First-principles data

Q: What does r²SCAN give for the Au7In3 crystal?
A: The reaction volume change ΔV/V0 (elements → compound) is -4.80 %, the formation energy is -164 kJ/mol and the energy with respect to the most stable combination of other phases is -3.4 kJ/mol.

Q: What does r²SCAN give for Ni-alloyed Cu5Sn4 (Ni site fraction 7/15 on the Cu sublattice)?
A: The reaction volume change ΔV/V0 (elements → compound) is -9.42 %, the formation energy is -0.169 eV/atom and the energy with respect to the most stable combination of other phases is -0.0083 eV/atom.

Task: estimate the r²SCAN result for CuSn with Bi on 2 of 10 Sn sites.
Answer: reaction volume change ΔV/V0 (elements → compound) -6.04 %, formation energy -0.00375 eV/atom and energy with respect to the most stable combination of other phases 0.037 eV/atom

Task: estimate the r²SCAN result for Ga-alloyed AuPb2 (Ga site fraction 8/16 on the Pb sublattice) (remark: it fails the test of stability).
Answer: reaction volume change ΔV/V0 (elements → compound) -2.46 %, formation energy -0.0558 eV/atom and energy with respect to the most stable combination of other phases 0.0976 eV/atom

Q: What does r²SCAN give for Ga-alloyed PtAl (Ga site fraction 6/12 on the Al sublattice)?
A: The reaction volume change ΔV/V0 (elements → compound) is -10.6 %, the formation energy is -0.892 eV/atom and the energy with respect to the most stable combination of other phases is 0.00036 eV/atom.

Q: What does r²SCAN give for the Ni3Sn crystal?
A: The reaction volume change ΔV/V0 (elements → compound) is -15.1 %, the formation energy is -62.0 kJ/mol, the energy with respect to the most stable combination of other phases is 2.20 kJ/mol, the tensile modulus is 231 GPa, the volume modulus of elasticity is 187 GPa and the elastic shear modulus is 89 GPa.

Q: What does r²SCAN give for Ni-alloyed PdSn (Ni site fraction 1/12 on the Pd sublattice)?
A: The reaction volume change ΔV/V0 (elements → compound) is -8.67 %, the formation energy is -0.539 eV/atom and the energy with respect to the most stable combination of other phases is 0.010 eV/atom.

Q: What does r²SCAN give for Cu3Sn with 9/30 substitution of Cu atoms by Au and 3/10 substitution of Sn atoms by Bi (remark: it fails the test of stability)?
A: The reaction volume change ΔV/V0 (elements → compound) is -7.01 %, the formation energy is 0.0253 eV/atom and the energy with respect to the most stable combination of other phases is 0.102 eV/atom.

Q: What does r²SCAN give for Zn-alloyed Au5Sn (Zn site fraction 10/20 on the Au sublattice) (remark: it fails the test of stability)?
A: The reaction volume change ΔV/V0 (elements → compound) is 2.71 %, the formation energy is -0.130 eV/atom and the energy with respect to the most stable combination of other phases is 0.072 eV/atom.

Task: estimate the r²SCAN result for the Au2Bi crystal.
Answer: reaction volume change ΔV/V0 (elements → compound) -10.1 %, formation energy 5.16 kJ/mol and energy with respect to the most stable combination of other phases 5.1 kJ/mol

Q: What does r²SCAN give for Ag-alloyed CuGa2 (Ag site fraction 1/7 on the Cu sublattice)?
A: The reaction volume change ΔV/V0 (elements → compound) is -7.62 %, the formation energy is -0.0518 eV/atom and the energy with respect to the most stable combination of other phases is 0.016 eV/atom.

Task: estimate the r²SCAN result for AgIn2 with Al on 8 of 16 In sites (remark: it fails the test of stability).
Answer: reaction volume change ΔV/V0 (elements → compound) 0.391 %, formation energy 0.0460 eV/atom and energy with respect to the most stable combination of other phases 0.079 eV/atom

Q: What does r²SCAN give for NiZn with Pb on 5 of 10 Zn sites (remark: it fails the test of stability)?
A: The reaction volume change ΔV/V0 (elements → compound) is -4.85 %, the formation energy is 0.0675 eV/atom and the energy with respect to the most stable combination of other phases is 0.1943 eV/atom.

Task: estimate the r²SCAN result for Cu3Sn with Co on 3 of 30 Cu sites and Zn on 2 of 10 Sn sites.
Answer: reaction volume change ΔV/V0 (elements → compound) -8.33 %, formation energy 0.0151 eV/atom and energy with respect to the most stable combination of other phases 0.047 eV/atom

Q: What does r²SCAN give for the Pd3Sn crystal?
A: The reaction volume change ΔV/V0 (elements → compound) is -11.4 %, the formation energy is -208.8 kJ/mol and the energy with respect to the most stable combination of other phases is -40 kJ/mol.

Task: estimate the r²SCAN result for Ni-alloyed Pd2Al3 (Ni site fraction 2/8 on the Pd sublattice).
Answer: reaction volume change ΔV/V0 (elements → compound) 1.64 %, formation energy -0.7568 eV/atom and energy with respect to the most stable combination of other phases 0.0109 eV/atom

Q: What does r²SCAN give for Ni3Sn4 with Zn on 6 of 12 Sn sites (remark: it fails the test of stability)?
A: The reaction volume change ΔV/V0 (elements → compound) is -9.31 %, the formation energy is -0.202 eV/atom and the energy with respect to the most stable combination of other phases is 0.045 eV/atom.

Task: estimate the r²SCAN result for Ag-alloyed Ni3In (Ag site fraction 2/18 on the Ni sublattice).
Answer: reaction volume change ΔV/V0 (elements → compound) -11.91 %, formation energy -0.0095 eV/atom and energy with respect to the most stable combination of other phases 0.1017 eV/atom

Q: What does r²SCAN give for the FeSn crystal?
A: The reaction volume change ΔV/V0 (elements → compound) is -6.70 %, the formation energy is 1.186 kJ/mol, the energy with respect to the most stable combination of other phases is 1.18 kJ/mol, the tensile modulus is 135 GPa, the volume modulus of elasticity is 94 GPa and the elastic shear modulus is 54 GPa.